Calculated properties

| formula | symmetry | system | functional | remark | result | experiment |
|---|---|---|---|---|---|---|
| orthorhombic ZrTe5 | Cmcm | - | optB86b-vdW | - | calculated gap between the highest occupied and lowest unoccupied levels 0.000 eV | - |
| orthorhombic SrCuScTe2Se | Cmcm | at T = 300 K | r2SCAN+rVV10 | - | cutoff frequency for 50% of the phonon heat transport 43 cm^-1; cutoff frequency for 90% of the phonon heat transport 123 cm^-1 | - |
| rocksalt YbSe | Fm-3m | - | HSE06, corrected for spin-orbit coupling | - | formation energy -2.13 eV per atom | formation enthalpy = -443.9 kJ/mol (298 K, mean of second and third law, EuSe thermal functions used, Knudsen weight loss) |
| MgZrPd2Al2 | P-3m1 | - | r²SCAN | - | electric field gradient (EFG) Vzz at aluminum nuclei 3.87 ×10²¹ V/m²; quadrupole asymmetry parameter for aluminum 0.00; magnitude of the Al quadrupole coupling constant 13.7 MHz; highest Al NQR frequency 4.12 MHz | - |
| rhombohedral Sr3Zr2Nb2O12 | R-3m | - | r²SCAN | - | energy above the hull (EAH) 65 meV atom⁻¹; cohesive energy per atom 6.68 eV per atom; ρ 5.13 g/cc | - |
| triclinic NbSbO4 | P-1 | - | r²SCAN | - | elastic stiffness constant C45 -2.1 GPa; elastic stiffness constant C46 -0.3 GPa; elastic stiffness constant C56 -11.1 GPa | - |
| monoclinic SiSeS | Pm | - | DSH | - | calculated energy band gap 4.27 eV | - |
| Na2AuBr | Fm-3m | - | vdW-DF3-opt2 | - | bulk modulus B0 24 GPa | - |
| PdGeS3 | C2/m | - | r2SCAN + SOC | The undoped crystal's own electrons and holes change the coefficient by 10 μV/K or more up to 10¹⁸ per cm³ at 900 K, and the second set's often at heavier doping and lower temperature too. Those values hang on the gap, and on giving electrons and holes the same relaxation time. r2SCAN usually makes a gap too narrow | undoped Seebeck coefficient at 900 K -421 uV/K | - |
| tetragonal YTiMnGe2 | I-4m2 | - | r²SCAN | - | germanium 4s occupation number per atom 1.4; occupied Ge 4s band centre relative to EF -9.15 eV; germanium 4p occupation number per atom 3.3; occupied Ge 4p band centre relative to EF -3.01 eV | - |
| monoclinic KO3 | P21 | - | DFT-LDA | doubtful: differences from other cells or methods may come from unequal k-meshes, smearings or other settings; without LO-TO splitting | top zone-centre optical mode 1076 cm^-1 | - |
| La2MgNi2Al3 | Cm | - | r²SCAN | - | L* value 80; CIELAB a* -1; b* value 2; colour coordinate C* (CIELAB) 3 | - |
| monoclinic Na2Ag2CaBr6 | C2/m | - | r2SCAN+rVV10 | - | energy above the hull (EAH) 23 meV atom⁻¹; cohesive energy per atom 3.21 eV per atom; ρ 4.40 g/cc | - |
| NbSn2/AlN(0001) | - | - | r²SCAN | - | interfacial energy σ 2.05 J m-2 | - |
| tetragonal BaGaSn3 | I4mm | - | r²SCAN | - | magnitude of the Ga quadrupole coupling constant 6.74 MHz; highest Ga NQR frequency 3.37 MHz | - |
| Rh5Cu | Cm | - | r²SCAN | - | Rh-4d N(EF) per eV per Rh atom 1.51; Cu-3d N(EF) per eV per Cu atom 0.43 | - |